DFT-HSE06 run on Hf3Sb4 (space group No. 139) finished: D(E) averaged from about 0.2 eV below to about 0.2 eV above EF = 0.387 states/eV per atom